| crystal | space group | method | remark | result |
|---|---|---|---|---|
| Au4Ga3Bi3 | P3m1 | DFT-PBEsol | - | volume of the conventional unit cell (10 atoms) 229.7 Å³; volume per atom 22.97 Å³ |
| BiP2O6F | P21/c | r2SCAN+rVV10 | - | volume of the conventional unit cell (40 atoms) 515.6 Å³ |
| NiCu4 | C2/m | TM | doubtful: the cell isn't fully relaxed | volume of the conventional unit cell (10 atoms) 110.5 Å³ |
| NaInSTe | I212121 | DFT-PBEsol | - | volume of the conventional unit cell (16 atoms) 488.5 Å³; volume per atom 30.53 Å³ |
| B6As5N | P31m | DFT-PBE | - | volume of the conventional unit cell (Z = 1) 148.3 Å³; volume per atom 12.36 Å³ |
| Y4AsS3 | I4/mmm | DFT-r2SCAN | - | volume of the conventional unit cell (Z = 2) 352.5 Å³; volume per atom 22.03 Å³ |
| MoNiB | P21/m | DFT-r2SCAN | - | volume of the conventional unit cell 184.1 Å³; number of formula units Z 6; volume per atom 10.23 Å³ |
| Mg4SnSiO8 | P3m1 | rigid-ion Morse (force field) | - | volume of the conventional unit cell (14 atoms) 163.2 Å³ |
| HfIrIn | P-62m | DFT-PBEsol | - | volume of the conventional unit cell 163.1 Å³; number of atoms in the cell 9 |
| TaC (tantalum carbide) | Cmcm | PET-OMAD-S (machine-learned potential) | - | volume of the conventional unit cell (8 atoms) 94.72 Å³ |
| In2TeS | P2/m | DFT-PBE | - | volume of the conventional unit cell 240.2 Å³; number of atoms in the cell 8 |
| Cd3ZnS3Se | Ima2 | PET-OMat-S (machine-learned potential) | - | volume of the conventional unit cell 813.7 Å³; number of atoms in the cell 32 |
| GaAlO3 | R-3 | DFT-HSE06 | - | volume of the conventional unit cell (hexagonal axes) 271.2 Å³; number of formula units Z 6 |
| MgGe2I6 | C2/m | vdW-DF-C09 | - | volume of the conventional unit cell (18 atoms) 606.5 Å³ |
| full-Heusler Co2MnGa | - | DFT-PBEsol | - | volume of the conventional unit cell 178.7 Å³; number of atoms in the cell 16; volume per atom 11.17 Å³ |
| Sr2AlSbO6 | Fm-3m | DFT-r2SCAN | - | volume of the conventional unit cell 469.2 Å³; number of atoms in the cell 40 |
| CaMnSnO4 | Imma | r2SCAN+U | - | volume of the conventional unit cell (28 atoms) 383.3 Å³; volume per atom 13.69 Å³ |
| KVMoO6 | Pnma | DFT-r2SCAN | - | volume of the conventional unit cell 505.4 Å³; number of atoms in the cell 36; volume per atom 14.04 Å³ |
| Ti6ZnSn2 | P-62m | DFT-r2SCAN | - | volume of the conventional unit cell 162.5 Å³; number of atoms in the cell 9 |
| VIrPb | F-43m | rSCAN | - | volume of the conventional unit cell 232.8 Å³; number of formula units Z 4 |
| Mg4Zn3O7 | R-3m | DFT-PBEsol | - | volume of the conventional unit cell (hexagonal axes, Z = 3) 399.6 Å³ |
| PdSn | P63/mmc | DFT-PBEsol | - | volume of the conventional unit cell (Z = 2) 79.01 Å³ |
| AgCoS2 | P63/mmc | DFT-PBEsol | - | volume of the conventional unit cell 132.1 Å³; number of formula units Z 2 |
| InGaSb2 | P3m1 | DFT-PBE | - | volume of the conventional unit cell 133.0 Å³; number of formula units Z 1 |
| CaAgBi | P63mc | r2SCAN+rVV10 | - | volume of the conventional unit cell (6 atoms) 156.5 Å³ |
| Mo10B4AsP | I422 | SOGGA11 | - | volume of the conventional unit cell (32 atoms) 407.8 Å³; volume per atom 12.74 Å³ |
| CdZnSi | P-6m2 | PET-MAD-S 1.6 (machine-learned potential) | - | volume of the conventional unit cell (9 atoms) 169.2 Å³; volume per atom 18.80 Å³ |
| MgHf2S4 | Fd-3m | DFT-r2SCAN | - | volume of the conventional unit cell (56 atoms) 1179 Å³; volume per atom 21.06 Å³ |
| Pd3Cd | P63/mmc | OFR2 | - | volume of the conventional unit cell (8 atoms) 125.1 Å³ |
| PbSnS2 | P4/mmm | DFT-PBE | - | volume of the conventional unit cell (Z = 1) 103.9 Å³ |
| Sn2S3Se | P3m1 | SevenNet-0+D3(BJ) (machine-learned potential) | - | volume of the conventional unit cell 136.1 Å³; number of formula units Z 1; volume per atom 22.68 Å³ |
| Sr2Ru3O10 | P-1 | DFT-r2SCAN | - | volume of the conventional unit cell (30 atoms) 368.7 Å³ |